Calculated properties

GGA-PBEsol predicts that Ti5TaAl2C4 (P-3m1) has an elastic stiffness coefficient c33 of 297.8 GPa, an elastic stiffness coefficient c44 of 134.2 GPa, a Poisson's ratio (Voigt–Reuss–Hill average) of 0.200, a v_L (polycrystal) of 7.780 km s⁻¹, a v_t (polycrystal) of 4.767 km s⁻¹ and a Debye temperature from elastic wave velocities of 673.5 K.